Computed values

crystal; space group; theory; result
Sc2CuAl; Fm-3m; r2SCAN meta-GGA; "energy above the hull (EAH) 43 meV per atom; cohesion energy 4.24 eV atom⁻¹; density of states at the Fermi level 0.62 per eV per atom; band value of the electronic specific heat coefficient 5.84 mJ/(mol K²); mass density 4.06 g/cc"
HfZr5Co6; Immm; r2SCAN meta-GGA; "energy above the hull (EAH) 1 meV per atom; cohesion energy 5.60 eV atom⁻¹; density of states at the Fermi level 0.50 per eV per atom; band value of the electronic specific heat coefficient 14.2 mJ/(mol K²); mass density 8.33 g/cc; E_form (SOC) -0.335 eV atom⁻¹"
Ti4CoSb2; I4/mcm; r2SCAN meta-GGA; "energy above the hull (EAH) 49 meV per atom; cohesion energy 4.58 eV atom⁻¹; density of states at the Fermi level 0.45 per eV per atom; band value of the electronic specific heat coefficient 7.49 mJ/(mol K²); mass density 6.36 g/cc; E_form (SOC) -0.504 eV atom⁻¹"
La3Pd4Zn4; C2/m; r2SCAN meta-GGA; "energy above the hull (EAH) 39 meV per atom; cohesion energy 3.78 eV atom⁻¹; density of states at the Fermi level 0.60 per eV per atom; band value of the electronic specific heat coefficient 15.6 mJ/(mol K²); mass density 7.84 g/cc"
HfZrCuIn; P4mm; r2SCAN meta-GGA; "energy above the hull (EAH) 103 meV per atom; cohesion energy 4.80 eV atom⁻¹; density of states at the Fermi level 0.63 per eV per atom; band value of the electronic specific heat coefficient 5.92 mJ/(mol K²); mass density 9.69 g/cc; E_form (SOC) -0.213 eV atom⁻¹"
TaPd6Ag; P4/mmm; r2SCAN meta-GGA; "energy above the hull (EAH) 0.0 meV per atom; cohesion energy 4.76 eV atom⁻¹; density of states at the Fermi level 0.58 per eV per atom; band value of the electronic specific heat coefficient 11.04 mJ/(mol K²); mass density 12.54 g/cc; E_form (SOC) -0.333 eV atom⁻¹"
Sc4SbS3; P63/mmc; r2SCAN meta-GGA; "energy above the hull (EAH) 38 meV per atom; cohesion energy 5.28 eV atom⁻¹; density of states at the Fermi level 0.55 per eV per atom; band value of the electronic specific heat coefficient 10.40 mJ/(mol K²); mass density 4.26 g/cc; E_form (SOC) -1.840 eV atom⁻¹"
HfZrTiNi3PdAs4; Pm; r2SCAN meta-GGA; "energy above the hull (EAH) 36 meV per atom; cohesion energy 5.01 eV atom⁻¹; density of states at the Fermi level 0.18 per eV per atom; band value of the electronic specific heat coefficient 4.6 mJ/(mol K²); mass density 8.40 g/cc; E_form (SOC) -0.798 eV atom⁻¹"
NiZnGa; Pmmm; r2SCAN meta-GGA; "energy above the hull (EAH) 50 meV per atom; cohesion energy 3.27 eV atom⁻¹; density of states at the Fermi level 0.36 per eV per atom; band value of the electronic specific heat coefficient 2.52 mJ/(mol K²); mass density 7.27 g/cc"
Na3NiRh3O8; R-3m; r2SCAN+U; "energy above the hull (EAH) 25 meV per atom; density of states at the Fermi level 0.26 per eV per atom; band value of the electronic specific heat coefficient 9.2 mJ/(mol K²); mass density 5.58 g/cc"
V2FeRh5; Pbam; r2SCAN meta-GGA; "energy above the hull (EAH) 25 meV per atom; cohesion energy 5.51 eV atom⁻¹; density of states at the Fermi level 0.59 per eV per atom; band value of the electronic specific heat coefficient 11.12 mJ/(mol K²); mass density 10.5 g/cc"
Sr2Ir2O7; Imma; r2SCAN meta-GGA; "energy above the hull (EAH) 0.0 meV per atom; cohesion energy 5.20 eV atom⁻¹; density of states at the Fermi level 0.40 per eV per atom; band value of the electronic specific heat coefficient 10.3 mJ/(mol K²); mass density 7.80 g/cc; E_form (SOC) -1.797 eV atom⁻¹"
SrZnBiSb; I4/mmm; r2SCAN+rVV10; "energy above the hull (EAH) 4 meV per atom; cohesion energy 2.88 eV atom⁻¹; density of states at the Fermi level 0.13 per eV per atom; band value of the electronic specific heat coefficient 1.24 mJ/(mol K²); mass density 7.06 g/cc; E_form (SOC) -0.642 eV atom⁻¹"
La5CoZn2; Pbam; r2SCAN meta-GGA; "energy above the hull (EAH) 27 meV per atom; cohesion energy 3.59 eV atom⁻¹; density of states at the Fermi level 1.07 per eV per atom; band value of the electronic specific heat coefficient 20.16 mJ/(mol K²); mass density 6.38 g/cc"
Mg2FeIrP2; Ibam; r2SCAN meta-GGA; "energy above the hull (EAH) 148 meV per atom; cohesion energy 4.17 eV atom⁻¹; density of states at the Fermi level 0.35 per eV per atom; band value of the electronic specific heat coefficient 4.98 mJ/(mol K²); mass density 6.63 g/cc; E_form (SOC) -0.501 eV atom⁻¹"
Sc2SnO2; I4/mmm; r2SCAN meta-GGA; "energy above the hull (EAH) 82 meV per atom; cohesion energy 6.08 eV atom⁻¹; density of states at the Fermi level 0.17 per eV per atom; band value of the electronic specific heat coefficient 2.05 mJ/(mol K²); mass density 4.68 g/cc; E_form (SOC) -2.677 eV atom⁻¹"
Zr5TiN6; C2/m; r2SCAN meta-GGA; "energy above the hull (EAH) 44 meV per atom; cohesion energy 7.06 eV atom⁻¹; density of states at the Fermi level 0.36 per eV per atom; band value of the electronic specific heat coefficient 10.1 mJ/(mol K²); mass density 6.97 g/cc"
Ba2Mg3Zn; R-3m; r2SCAN meta-GGA; "energy above the hull (EAH) 59 meV per atom; cohesion energy 1.85 eV atom⁻¹; density of states at the Fermi level 1.11 per eV per atom; band value of the electronic specific heat coefficient 15.78 mJ/(mol K²); mass density 3.61 g/cc"
La3Zn2Sn2; Immm; r2SCAN meta-GGA; "energy above the hull (EAH) 8 meV per atom; cohesion energy 3.77 eV atom⁻¹; density of states at the Fermi level 0.57 per eV per atom; band value of the electronic specific heat coefficient 9.38 mJ/(mol K²); mass density 6.50 g/cc; E_form (SOC) -0.735 eV atom⁻¹"
Ca2Cu4ZnGa3; P-4m2; r2SCAN meta-GGA; "energy above the hull (EAH) 35 meV per atom; cohesion energy 3.27 eV atom⁻¹; density of states at the Fermi level 0.45 per eV per atom; band value of the electronic specific heat coefficient 10.7 mJ/(mol K²); mass density 5.80 g/cc"
La2MgIn8; P4/mmm; r2SCAN meta-GGA; "energy above the hull (EAH) 25 meV per atom; cohesion energy 3.05 eV atom⁻¹; density of states at the Fermi level 0.42 per eV per atom; band value of the electronic specific heat coefficient 10.9 mJ/(mol K²); mass density 6.83 g/cc"
RhPd7Pt4; P-3m1; r2SCAN meta-GGA; "energy above the hull (EAH) 19 meV per atom; cohesion energy 4.75 eV atom⁻¹; density of states at the Fermi level 1.57 per eV per atom; band value of the electronic specific heat coefficient 44.5 mJ/(mol K²); mass density 15.05 g/cc; E_form (SOC) -0.014 eV atom⁻¹"
Ca2Ag3InSn4; P-4m2; r2SCAN meta-GGA; "energy above the hull (EAH) 38 meV per atom; cohesion energy 3.14 eV atom⁻¹; density of states at the Fermi level 0.21 per eV per atom; band value of the electronic specific heat coefficient 5.0 mJ/(mol K²); mass density 6.58 g/cc; E_form (SOC) -0.315 eV atom⁻¹"
La8Ir3PdAu4; R-3m; r2SCAN meta-GGA; "energy above the hull (EAH) 39 meV per atom; cohesion energy 5.26 eV atom⁻¹; density of states at the Fermi level 0.55 per eV per atom; band value of the electronic specific heat coefficient 20.6 mJ/(mol K²); mass density 9.52 g/cc; E_form (SOC) -0.829 eV atom⁻¹"